First-principles data

According to r²SCAN with spin–orbit coupling, TiMnSn (space group P6₃/mmc) has an orbital moment of Ti for c-axis magnetisation of -0.019 μ_B.